InCu2Ba in No. 166 was studied in DFT-r2SCAN, where its atomic volume equals 25.1 Å³ per atom.

CuGdRaSe3 in No. 63 was studied in r2SCAN+rVV10, where its energy above hull (E_hull) equals 0.0 meV atom⁻¹, its cohesive energy (E_coh) equals 4.83 eV/atom, its theoretical density equals 7.09 g/cc and its spin-orbit-corrected formation energy per atom equals -1.798 eV/atom.